Simulation summary

Compound	Symmetry	Theory	Result
monoclinic Ba2Sr3CaTe6	C2/m	r²SCAN+rVV10	single-crystal elastic constant C46 -5.1 GPa
tetragonal HfNbSb	I4/mmm	r2SCAN	single-crystal elastic constant C11 147 GPa; single-crystal elastic constant C12 132 GPa; single-crystal elastic constant C13 99.6 GPa; single-crystal elastic constant C33 281 GPa; single-crystal elastic constant C44 31.6 GPa; single-crystal elastic constant C66 119 GPa
orthorhombic Nb3C	Pmmn	r2SCAN	single-crystal elastic constant C44 83.9 GPa; single-crystal elastic constant C55 70.9 GPa; single-crystal elastic constant C66 95.7 GPa
tetragonal LaNiRhSnP	P4/nmm	r2SCAN	single-crystal elastic constant C11 202 GPa; single-crystal elastic constant C12 83.6 GPa; single-crystal elastic constant C13 104 GPa; single-crystal elastic constant C33 204 GPa; single-crystal elastic constant C44 83.6 GPa; single-crystal elastic constant C66 88.3 GPa
tetragonal CuHg2BS4	I-4	r2SCAN	single-crystal elastic constant C16 -1.0 GPa
HfZrC2	P4/mmm	r2SCAN	single-crystal elastic constant C11 479 GPa; single-crystal elastic constant C12 125 GPa; single-crystal elastic constant C13 109 GPa; single-crystal elastic constant C33 498 GPa; single-crystal elastic constant C44 177 GPa; single-crystal elastic constant C66 193 GPa
triclinic C20H20N4O18Tb2	P-1	r²SCAN+rVV10	single-crystal elastic constant C44 10.4 GPa; single-crystal elastic constant C55 8.1 GPa; single-crystal elastic constant C66 15.3 GPa; single-crystal elastic constant C14 -1.9 GPa; single-crystal elastic constant C15 -0.9 GPa; single-crystal elastic constant C16 4.7 GPa
La6As2PSe3	C2/m	r²SCAN+rVV10	single-crystal elastic constant C46 -10.9 GPa
trigonal Ti2Pd3Sn	P-3m1	r2SCAN	single-crystal elastic constant C11 230 GPa; single-crystal elastic constant C12 140 GPa; single-crystal elastic constant C13 106 GPa; single-crystal elastic constant C33 210 GPa; single-crystal elastic constant C44 16.6 GPa; single-crystal elastic constant C14 22.3 GPa
orthorhombic BaCu2Ge3O9·H2O	Cmcm	r2SCAN	single-crystal elastic constant C11 227 GPa; single-crystal elastic constant C12 59.8 GPa; single-crystal elastic constant C13 71.9 GPa; single-crystal elastic constant C22 119 GPa; single-crystal elastic constant C23 56.3 GPa; single-crystal elastic constant C33 184 GPa
orthorhombic SrMg5Zn2	Immm	r2SCAN	single-crystal elastic constant C11 45.5 GPa; single-crystal elastic constant C12 28.5 GPa; single-crystal elastic constant C13 32.7 GPa; single-crystal elastic constant C22 81.3 GPa; single-crystal elastic constant C23 14.7 GPa; single-crystal elastic constant C33 69.5 GPa
monoclinic TiNb5	C2/m	r2SCAN	single-crystal elastic constant C44 51.9 GPa; single-crystal elastic constant C55 26.9 GPa; single-crystal elastic constant C66 10.5 GPa; single-crystal elastic constant C15 -2.3 GPa; single-crystal elastic constant C25 9.0 GPa; single-crystal elastic constant C35 -5.3 GPa
orthorhombic HfGeSi	Cmcm	r2SCAN	single-crystal elastic constant C11 243 GPa; single-crystal elastic constant C12 75.6 GPa; single-crystal elastic constant C13 87.7 GPa; single-crystal elastic constant C22 171 GPa; single-crystal elastic constant C23 79.3 GPa; single-crystal elastic constant C33 274 GPa
spinel Y2ZnSe4	-	r²SCAN+rVV10	single-crystal elastic constant C11 89.9 GPa; single-crystal elastic constant C12 50.2 GPa; single-crystal elastic constant C44 30.4 GPa
ZrTa2NbB4	Pmm2	r2SCAN	single-crystal elastic constant C11 524 GPa; single-crystal elastic constant C12 153 GPa; single-crystal elastic constant C13 140 GPa; single-crystal elastic constant C22 484 GPa; single-crystal elastic constant C23 142 GPa; single-crystal elastic constant C33 438 GPa
orthorhombic Y4NiSe3	Cmmm	r2SCAN	single-crystal elastic constant C44 30.8 GPa; single-crystal elastic constant C55 64.4 GPa; single-crystal elastic constant C66 36.1 GPa